r2SCAN+rVV10 with HSE06 band edges run on cubic SiGe (110) with a tetragonal CuBSe2 (101) overlayer finished: valence band lineup (CuBSe2 measured from SiGe) = -0.519 eV, conduction band lineup (CuBSe2 measured from SiGe) = 0.817 eV